Computed values

formula & space group & theory & result \\
\hline
Al5Sb3As2 & I-4m2, tetragonal & LAK & conventional cell volume (20 atoms) 554.9 Å³ \\
RaClF & P4/nmm, tetragonal & r2SCAN+rVV10 & conventional cell volume 149.5 Å³; number of formula units Z 2 \\
TiHg2Cu3 & P-3m1 & GGA-PBEsol & unit-cell volume (6 atoms) 89.74 Å³ \\
Hf3ZrTi2N6 & Pm, monoclinic & GGA-PBE & cell volume V 133.6 Å³; number of atoms in the cell 12 \\